Calculated properties

## Au<sub>2</sub>SnP<sub>2</sub> (space group Cmcm)
r2SCAN results
states at Fermi level with spin-orbit coupling: 0.34 per eV per atom